Computed values

[MACE-MPA-0 (machine-learned potential)] trigonal EuMn₂Sb₂ (P3m1, No. 156): volume of the conventional unit cell = 137.8 Å³, number of atoms in the cell = 5, volume per atom = 27.56 Å³